| Compound | Space group | Functional | E_form [eV/atom] |
|---|---|---|---|
| tetragonal C1 Hf2 N2 Nb1 | I4mm | PET-OMAD-S (machine-learned potential) | -1.44 |